{"formula": "InGa3Al4SbAs7", "sg": "P1", "xc": "HSE06", "unit cell volume [Å³]": 388.2, "number of formula units Z": 1, "volume per atom [Å³]": 24.26}
{"formula": "GaAlPSb", "sg": "P2221", "xc": "LDA", "conventional cell volume (8 atoms) [Å³]": 189.6}
{"formula": "monoclinic Rh₂BiTe₃", "sg": "No. 7", "xc": "PBEsol", "unit cell volume [Å³]": 270.5, "number of atoms in the cell": 12}
{"formula": "monoclinic SmK₃As₂S₈", "sg": "No. 15", "xc": "PBEsol", "cell volume V [Å³]": 1533, "number of atoms in the cell": 56}
{"formula": "RbAlBr5Cl", "sg": "P1", "xc": "r²SCAN", "unit-cell volume [Å³]": 305.5, "number of atoms in the cell": 8}
{"formula": "PbSiP2", "sg": "R3m", "xc": "PET-OMAD-S+D3(BJ) (machine-learned potential)", "cell volume V (hexagonal axes, Z = 3) [Å³]": 288.9}
{"formula": "rhombohedral ordered LiTa₀.₇₅Nb₀.₂₅O₃", "sg": "No. 146", "xc": "r²SCAN", "unit cell volume (hexagonal axes) [Å³]": 631.2, "number of atoms in the cell": 60}
{"formula": "hexagonal AlYGe", "sg": "No. 189", "xc": "rSCAN", "volume of the conventional unit cell (Z = 3) [Å³]": 182.4}
{"formula": "tetragonal PdPtNb₆", "sg": "No. 123", "xc": "PET-OMAD-S (machine-learned potential)", "unit cell volume (8 atoms) [Å³]": 134.4, "volume per atom [Å³]": 16.80}
{"formula": "monoclinic Al₄AsPSb₂", "sg": "No. 6", "xc": "PBE+D3", "cell volume [Å³]": 204.1, "number of formula units Z": 1}
{"formula": "B2 CdAg", "xc": "PBE", "unit cell volume (2 atoms) [Å³]": 38.95}
{"formula": "Fe6CoGa", "sg": "P4/mmm", "xc": "r²SCAN", "unit cell volume (Z = 1) [Å³]": 95.44}
{"formula": "cubic AlLa₃O", "sg": "No. 221", "xc": "sX-LDA", "unit cell volume (Z = 1) [Å³]": 123.4, "volume per atom [Å³]": 24.69}
{"formula": "AuGaS2", "sg": "I-42d", "xc": "LDA", "unit cell volume (Z = 4) [Å³]": 328.6, "volume per atom [Å³]": 20.54}
{"formula": "IrAuCd2In2", "sg": "P4/mmm", "xc": "MACE-MPA-0 (machine-learned potential)", "unit cell volume (Z = 4) [Å³]": 558.3, "volume per atom [Å³]": 23.26}
{"formula": "orthorhombic vanadium(IV) oxide", "sg": "No. 62", "xc": "PBEsol", "unit cell volume (Z = 4) [Å³]": 187.0}
{"formula": "rock-salt zinc monoxide", "xc": "r²SCAN", "conventional cell volume [Å³]": 77.72, "number of atoms in the cell": 8}
{"formula": "rhombohedral diantimony trisulfide", "sg": "No. 166", "xc": "PET-OMAD-S+D3(BJ) (machine-learned potential)", "cell volume (hexagonal axes) [Å³]": 334.8, "number of atoms in the cell": 15, "volume per atom [Å³]": 22.32}
{"formula": "rhombohedral AISe", "sg": "No. 166", "xc": "AM05", "conventional cell volume (hexagonal axes) [Å³]": 261.3, "number of atoms in the cell": 12, "volume per atom [Å³]": 21.78}
{"formula": "Pd4InSe8", "sg": "F-43m", "xc": "r²SCAN", "unit cell volume (Z = 4) [Å³]": 1232}
{"formula": "LiNbO3-type ZnTiO3", "sg": "R3c", "xc": "PBEsol", "cell volume V (hexagonal axes, 30 atoms) [Å³]": 305.8, "volume per atom [Å³]": 10.19}
{"formula": "cubic TlCu₇", "sg": "No. 225", "xc": "HSE06", "unit cell volume (Z = 4) [Å³]": 432.8}
{"formula": "monoclinic OsK₂Cs₂O₄", "sg": "No. 12", "xc": "r²SCAN", "conventional cell volume (18 atoms) [Å³]": 397.1}
{"formula": "rhombohedral LuScSe₃", "sg": "No. 167", "xc": "MACE-MPA-0 (machine-learned potential)", "unit cell volume (hexagonal axes, 30 atoms) [Å³]": 813.7}
{"formula": "Rh3Ge", "sg": "Pm-3m", "xc": "r²SCAN", "volume of the conventional unit cell [Å³]": 55.36, "number of formula units Z": 1, "volume per atom [Å³]": 13.84}
{"formula": "orthorhombic cadmium monoantimonide", "sg": "No. 61", "xc": "PBEsol", "volume of the unit cell (16 atoms) [Å³]": 459.3}
{"formula": "FeHf2ZrN5", "sg": "C2/m", "xc": "r²SCAN", "unit cell volume [Å³]": 457.9, "number of formula units Z": 4}
{"formula": "tetragonal RuNi", "sg": "No. 123", "xc": "PET-OMat-S (machine-learned potential)", "cell volume V [Å³]": 24.67, "number of formula units Z": 1}
{"formula": "hexagonal barium titanium trisulfide", "sg": "No. 194", "xc": "PBEsol", "unit cell volume [Å³]": 218.3, "number of formula units Z": 2}
{"formula": "cubic Mo₉Ta₃W₄", "sg": "No. 221", "xc": "EAM (force field)", "unit cell volume [Å³]": 258.2, "number of formula units Z": 1}
{"formula": "monoclinic chromous sulfide", "xc": "r2SCAN+rVV10", "volume of the conventional unit cell (8 atoms) [Å³]": 130.6}
{"formula": "tetragonal Pt₉Sc₂Sb", "sg": "No. 123", "xc": "r2SCAN+rVV10", "volume of the conventional unit cell (Z = 1) [Å³]": 190.1, "volume per atom [Å³]": 15.84}